Computed values

Calculations on FePd3Cu [Cmcm] with HSE06 hybrid DFT yield a theoretical band gap of 0.00 eV.